According to r2SCAN+rVV10, PdAg2 [C2/m] has a density of 11.09 g/cm³, an energy above competing phases of 7 meV/atom, a cohesive energy of 3.66 eV/atom and a states at Fermi level of 0.29 per eV per atom. According to r2SCAN+rVV10, VB [Pnma] has a density of 5.72 g/cm³, an energy above competing phases of 9 meV/atom, a cohesive energy of 6.52 eV/atom and a states at Fermi level of 0.24 per eV per atom. In experiments on VB (orthorhombic, Cmcm), the density is 5.6 g/cm³ (theoretical density). At the r2SCAN level, CrRh5 [Cmmm] shows a density of 11.52 g/cm³, an energy above competing phases of 1 meV/atom, a cohesive energy of 5.22 eV/atom and a states at Fermi level of 0.97 per eV per atom. At the r2SCAN level, Ru3Pd [R-3m] shows a density of 12.29 g/cm³, an energy above competing phases of 10 meV/atom, a cohesive energy of 5.74 eV/atom and a states at Fermi level of 0.91 per eV per atom. At the r2SCAN level, In2AlO4 [P63/mmc] shows a density of 6.40 g/cm³, an energy above competing phases of 325 meV/atom, a cohesive energy of 4.78 eV/atom and a states at Fermi level of 0.19 per eV per atom. At the r2SCAN level, amorphous Fe57B16Ti16Si11 (remark: a learned potential made the glass) shows a density of 6.413 g/cm³, a mean coordination of 12.17, a mean bond length of 2.535 Å and a formation energy of -0.144 eV/atom. According to r2SCAN+rVV10, Sr2Bi2O2Se3 [C2/m] has a density of 6.56 g/cm³, an energy above competing phases of -42 meV/atom and a cohesive energy of 4.25 eV/atom. At the r2SCAN level, TbTiTaN4 [Pnma] shows a density of 8.55 g/cm³ and an energy above competing phases of -22 meV/atom.